First-principles data

- Sc-Zr-Zn compound ScZr6Zn2 in C2/m: r²SCAN ρ 6.23 g cm⁻³
- CdThBr6 in C2/m: r2SCAN+D3(BJ) lowest zone-center optical phonon frequency (negative if imaginary) 37.86 cm^-1
- Nb-Co compound NbCo3 in P63mc: vdW-DF2 magnetic moment per atom 0.58 μB/atom; vs experiment: NbCo3 (C15, Fd-3m): saturation moment per atom 0.128 μB
- potassium radium copper sulfide (K3RaCu7S6) in C2/m: r²SCAN theoretical E_g (direct) 0.32 eV, theoretical band gap in the presence of spin-orbit coupling 0.27 eV